r²SCAN gives TaNbVSi6 (space group P2) a mean atomic volume of 13.9 Å³ per atom.

HSE predicts that HgSnSe (space group Cmme) ((001) in-plane biaxial strain of -1%) has an average DOS within approximately ±0.2 eV of the Fermi level of 0.099 states/eV per atom.

HSE gives AuAg3 (space group P-6m2) a formation energy from the elements of -0.02 eV/atom.

r²SCAN predicts that Y2TaIr3 (space group P63/mmc) has a density of electronic states at εF of 0.63 per eV per atom.

r2SCAN50 predicts that cubic CdO2 (space group Pa-3) has a mean atomic volume of 12.0 Å³ per atom.

r²SCAN gives the (101) surface of SrPtAuSn2 (space group P4/nmm) (ending in 2 Sr over AuSn) a work function Φ of 2.30 eV.

r²SCAN gives FePt6Ga (space group P4/mmm) a bulk modulus of 244 GPa.

r²SCAN gives Sc8Ru2Au (space group Imm2) a real relative permittivity (n² − k²) at 633 nm of 4.2 and an imaginary dielectric function ε2(633 nm) of 21.

PBEsol+DMFT gives Pt2NiAgCo8 (space group P2/m) (-2% uniaxial deformation along [010]) a largest long-lived d-shell local moment in the paramagnetic state of 1.226 μB, a largest instantaneous d-shell magnetic moment of 1.752 μB and a quasiparticle mass enhancement of 2.820.

rev-vdW-DF2 predicts that AgLaTe2 (space group R-3m) has a mean atomic volume of 30.9 Å³ per atom.

r²SCAN gives Ti4BN3 (space group Pm-3m) a ρ(300 K) of 26.3 μΩ·cm.

r²SCAN gives MnIr4CuGa2 (space group P4/mmm) an electric field gradient (EFG) Vzz at manganese nuclei of 0.12 ×10²¹ V/m², a Mn quadrupolar coupling magnitude of 0.920 MHz, a highest-frequency Mn NQR line of 0.270 MHz, an electric field gradient (EFG) Vzz at copper nuclei of 0.18 ×10²¹ V/m² and a ηQ(Cu) of 0.49.